## CrZrSbO6 (P42nm)
r2SCAN+U results
electron density of states mass: 3.3 m_e
effective density of conduction states at 300 K: 1.5e+20 per cm³
distance to the next conduction band of its spin: 0.00 eV
hole mass: 16 m_e
hole density of states mass: 18 m_e
effective density of valence states at 300 K: 2e+21 per cm³

## trigonal ordered Cs1.5K0.5NaAs (P3m1)
r2SCAN+rVV10 results
electron density of states mass: 0.19 m_e
effective density of conduction states at 300 K: 2e+18 per cm³
distance to the next conduction band: 1.65 eV
hole mass: 4.1 m_e
hole density of states mass: 5.7 m_e
effective density of valence states at 300 K: 3.4e+20 per cm³

## monoclinic FrGaH3 (C2/m)
DFT (r2SCAN) results
electron density of states mass: 0.64 m_e
effective density of conduction states at 300 K: 1.3e+19 per cm³
distance to the next conduction band: 1.10 eV
hole mass: 2.6 m_e
hole density of states mass: 3.3 m_e
effective density of valence states at 300 K: 1.5e+20 per cm³

## trigonal LaScIrO6 (P-31c)
DFT (r2SCAN) results
electron density of states mass: 11 m_e
effective density of conduction states at 300 K: 9.5e+20 per cm³
distance to the next conduction band of its spin: 0.00 eV
hole mass: 3.3 m_e
hole density of states mass: 3.4 m_e
effective density of valence states at 300 K: 1.5e+20 per cm³

## tetragonal Zn3P2S8 (P-4n2)
DFT (r2SCAN) results
electron density of states mass: 1.4 m_e
effective density of conduction states at 300 K: 4e+19 per cm³
distance to the next conduction band: 0.24 eV
hole mass: 1.3 m_e
hole density of states mass: 1.2 m_e
effective density of valence states at 300 K: 3.4e+19 per cm³

## trigonal SrNiIrO6 (P312)
r2SCAN+U results
electron density of states mass: 9.1 m_e
effective density of conduction states at 300 K: 6.9e+20 per cm³
distance to the next conduction band of its spin: 0.04 eV
hole mass: 27 m_e
hole density of states mass: 16 m_e
effective density of valence states at 300 K: 1.6e+21 per cm³

## triclinic C10H20O3S2 (P-1)
r2SCAN+rVV10 results
electron density of states mass: 8.2 m_e
effective density of conduction states at 300 K: 5.9e+20 per cm³
distance to the next conduction band: 0.20 eV
hole mass: 4.3 m_e
hole density of states mass: 5.1 m_e
effective density of valence states at 300 K: 2.9e+20 per cm³

## C6H20N2S6 (P2/c)
r2SCAN+rVV10 results
electron density of states mass: 2.6 m_e
effective density of conduction states at 300 K: 1e+20 per cm³
distance to the next conduction band: 0.00 eV
hole mass: 2.7 m_e
hole density of states mass: 2.4 m_e
effective density of valence states at 300 K: 9.2e+19 per cm³

## rhombohedral bismuth ferrite (R3m)
r2SCAN+U results
electron density of states mass: 1.9 m_e
effective density of conduction states at 300 K: 6.5e+19 per cm³
distance to the next conduction band of its spin: 0.21 eV
hole mass: 1.4 m_e
hole density of states mass: 4.1 m_e
effective density of valence states at 300 K: 2.1e+20 per cm³

## Rb2PdI2Br2 (Pmm2)
r2SCAN+rVV10 results
electron density of states mass: 1.1 m_e
effective density of conduction states at 300 K: 3e+19 per cm³
distance to the next conduction band: 3.99 eV
hole mass: 2.2 m_e
hole density of states mass: 4.9 m_e
effective density of valence states at 300 K: 2.7e+20 per cm³

## orthorhombic BaPu2Se4 (Cmcm)
r2SCAN+rVV10 results
electron density of states mass: 0.73 m_e
effective density of conduction states at 300 K: 1.6e+19 per cm³
distance to the next conduction band of its spin: 0.10 eV
distance to the conduction bottom of the other spin: 0.20 eV
hole mass: 18 m_e
hole density of states mass: 6.4 m_e

## C20H16Cl2N4O8Pt (P-1)
r2SCAN+rVV10 results
electron density of states mass: 8.0 m_e
effective density of conduction states at 300 K: 5.7e+20 per cm³
distance to the next conduction band: 0.41 eV
hole mass: 3.0 m_e
hole density of states mass: 3.1 m_e
effective density of valence states at 300 K: 1.4e+20 per cm³